First-principles data

crystal  space group  functional  result
GaAlVF6  P312  r2SCAN + spin-orbit coupling  orbital moments (spins along c, V) -0.028 μB; orbital moments (spins along [1 −1 0], V) -0.026 μB
Hf3Fe2Zn  P4/mmm  r2SCAN + spin-orbit coupling  orbital moments (spins along c, Fe) 0.029 μB; orbital moments (spins along c, Zn) 0.000 μB; orbital moments (spins along a, Zn) -0.003 μB
CoNiCuSi  F-43m  r2SCAN + spin-orbit coupling  orbital moments (spins along c, Co) 0.038 μB; orbital moments (spins along c, Ni) 0.004 μB; orbital moments (spins along a, Co) 0.042 μB; orbital moments (spins along a, Ni) 0.000 μB
ScFe4In  F-43m  r2SCAN + spin-orbit coupling  orbital moments (spins along a, Sc) -0.006 μB; orbital moments (spins along a, Fe) 0.041 μB
Ti2VZnC  P4/mmm  r2SCAN + spin-orbit coupling  orbital moments (spins along a, V) -0.021 μB; orbital moments (spins along b, V) -0.018 μB
Co4NiPt  Pmmm  r2SCAN + spin-orbit coupling  orbital moments (spins along c, Ni) 0.055 μB; orbital moments (spins along b, Ni) 0.049 μB
Co6NiAs4  P-6m2  r2SCAN + spin-orbit coupling  orbital moments (spins along a, Ni) 0.048 μB
CoRhIr  P3m1  r2SCAN + spin-orbit coupling  orbital moments (spins along c, Co) 0.098 μB
Hf5VFe4  P4/mmm  r2SCAN + spin-orbit coupling  orbital moments (spins along c, V) -0.081 μB; orbital moments (spins along a, V) -0.094 μB
YMn2Ga2C  P4/mmm  r2SCAN + spin-orbit coupling  orbital moments (spins along c, C) -0.003 μB; orbital moments (spins along a, C) 0.000 μB
Sc2MnPd  P4/mmm  r2SCAN + spin-orbit coupling  orbital moments (spins along c, Pd) 0.000 μB; orbital moments (spins along a, Pd) 0.007 μB
V4SbTe8  F-43m  r2SCAN + spin-orbit coupling  orbital moments (spins along a, V) -0.021 μB